Formula, Space group, Functional, Result
In2S3, Imm2, DFT (r2SCAN), volume of the unit cell (Z = 2) 267.1 Å³
Pu₆NpO₁₂, "R3̄, No. 148", DFT (r2SCAN), volume of the unit cell (hexagonal axes) 863.6 Å³; number of atoms in the cell 57